First-principles data

According to r²SCAN+U, V5MoO12 (I41md) has a unit cell volume of 727.2 Å³, a number of formula units Z of 4 and a volume per atom of 10.10 Å³.
According to r²SCAN+rVV10+SOC, trigonal PtSnTiSe6 (P312) has a cell volume (Z = 1) of 218.1 Å³.
At the r2SCAN level, Mg2Al4Si5O18 (P1) shows a unit cell volume (Z = 2) of 776.0 Å³.
According to HSE06, monoclinic GaAg2BS4 (C2) has a unit-cell volume of 301.3 Å³ and a number of formula units Z of 2.
At the r²SCAN+rVV10 level, orthorhombic Au2Ca (Imma) shows a cell volume V of 263.4 Å³, a number of atoms in the cell of 12 and a volume per atom of 21.95 Å³.
At the HISS level, orthorhombic Ti2PbBaO6 (Pmm2) shows a unit cell volume (10 atoms) of 125.1 Å³ and a volume per atom of 12.51 Å³.
At the r2SCAN level, rhombohedral V2Fe3O8 (R-3m) shows a conventional cell volume (hexagonal axes) of 426.3 Å³ and a number of atoms in the cell of 39.
According to r2SCAN, orthorhombic Fe2CoCa2N3 (Fddd) has a volume of the unit cell of 1792 Å³, a number of atoms in the cell of 128 and a volume per atom of 14.00 Å³.
At the PBEsol level, tetragonal Mg4RbSb3 (P4/mmm) shows a volume of the unit cell of 243.3 Å³ and a number of atoms in the cell of 8.
At the r2SCAN level, tolovkite (IrSbS) (P213) shows a cell volume V (Z = 4) of 223.9 Å³.
At the r²SCAN+rVV10 level, monoclinic IrHCl4 (C2/c) shows a unit cell volume (Z = 4) of 548.6 Å³.
At the HISS level, tetragonal Ag5Nb (P4/mmm) shows a volume of the conventional unit cell of 105.3 Å³ and a number of formula units Z of 1.
According to r2SCAN, tetragonal Ga3AgAs2Se2 (P-4m2) has a cell volume (8 atoms) of 190.9 Å³.
According to r2SCAN, hexagonal TiNa5N3 (P-62m) has a volume of the conventional unit cell (9 atoms) of 144.5 Å³.
At the r2SCAN level, hexagonal MnCd2S3 (P63mc) (remark: not the ground state) shows a unit cell volume of 291.7 Å³, a number of atoms in the cell of 12 and a volume per atom of 24.31 Å³.
At the PET-OMat-S (machine-learned potential) level, tetragonal CuLiH2 (I-42d) shows a volume of the unit cell (Z = 4) of 136.4 Å³.
According to r2SCAN, orthorhombic IrSc3O (Cmcm) has a cell volume of 322.2 Å³ and a number of atoms in the cell of 20.
According to r²SCAN+rVV10, monoclinic Ca2Rb2Si3O9 (Pc) has a unit cell volume (32 atoms) of 510.7 Å³.
According to LDA, orthorhombic Ge2NI (Pmn21) has a volume of the unit cell of 161.4 Å³, a number of atoms in the cell of 8 and a volume per atom of 20.18 Å³.
At the PBEsol level, K2CuF4 (Fmmm) (remark: not the ground state) shows a volume of the unit cell of 422.5 Å³ and a number of formula units Z of 4.
At the r2SCAN level, orthorhombic Os2SrB2 (Fddd) shows a cell volume V of 616.4 Å³, a number of formula units Z of 8 and a volume per atom of 15.41 Å³.
At the r2SCAN level, cubic BiPtSb (P213) shows a cell volume of 292.6 Å³ and a number of atoms in the cell of 12.
At the WC level, tetragonal MoLa2O6 (I-42m) shows a unit-cell volume of 292.0 Å³, a number of formula units Z of 2 and a volume per atom of 16.22 Å³.
According to r2SCAN, orthorhombic Sn3Cr2Ge (Amm2) has a cell volume of 209.0 Å³ and a number of formula units Z of 2.
According to LDA, bcc wolfram has a unit cell volume of 30.94 Å³ and a number of atoms in the cell of 2.
At the TPSS level, cubic NaGeI3 shows a conventional cell volume (Z = 1) of 199.6 Å³.
According to LDA, monoclinic Cu4Ni (C2/m) has a volume of the unit cell of 107.3 Å³ and a number of formula units Z of 2.
According to SevenNet-0 (machine-learned potential), orthorhombic NbTiGe (Pmm2) has a unit cell volume of 101.7 Å³, a number of formula units Z of 2 and a volume per atom of 16.96 Å³.
At the r2SCAN level, monoclinic aluminum orthoniobate (P21/c) shows a unit-cell volume of 124.3 Å³ and a number of atoms in the cell of 12.
At the r2SCAN level, La5Pd2Pb (I4/mcm) shows a unit-cell volume of 969.0 Å³ and a number of formula units Z of 4.
At the PBEsol level, CaIrO3-type sodium magnesium trifluoride shows a cell volume of 220.9 Å³ and a number of formula units Z of 4.
At the r2SCAN level, Ti2VCo3 (P4/mmm) shows a unit cell volume of 77.40 Å³ and a number of formula units Z of 1.